Calculated properties

[r2SCAN shifted to the HSE06 gap] monoclinic CuH4O6P2 (P21/c): RI (long-wavelength limit) = 1.59, high-frequency dielectric constant = 2.54, n at 589 nm = 1.61, double refraction at long wavelengths = 0.022, 589 nm birefringence = 0.024, Vd = 49
[r2SCAN] tetragonal F7K2Mg2Rb (I4/mmm): effective hole mass parallel to the ab plane = 11 mₑ, mh* (∥ c) = 6.9 mₑ
[DD-RSH-CAM] monoclinic CuScSe3Sr (P21/m), lanthanum-on-strontium substitution: trap level Et − Ev (1+/0) = 1.76 eV, trap depth Ec − Et (1+/0) = 0.03 eV
[r2SCAN+rVV10] C14H10O5 (C2/c): calculated direct band gap = 3.19 eV
[HSE06 with spin–orbit coupling] orthorhombic As3Ca3Ga (Pnma), electrons as charge carriers: peak τ-scaled power factor σS²/τ at 300 K = 9.7 ×10¹⁰ W/(m K² s), peak τ-scaled power factor σS²/τ at 600 K = 22 ×10¹⁰ W/(m K² s), peak τ-scaled power factor σS²/τ at 900 K = 34 ×10¹⁰ W/(m K² s)
[r2SCAN] monoclinic AuMg11Y (C2/m): K0 = 47 GPa
[r2SCAN+rVV10] monoclinic Cl2Cu3F6Re (C2/m): Re–F nearest-neighbor distance = 1.92 Å, Cu–F nearest-neighbor distance = 2.02 Å, Cu–Cl nearest-neighbor distance = 2.15 Å
[HSE06] monoclinic Ag5Ba2CeS6 (C2/m): calculated direct band gap = 2.40 eV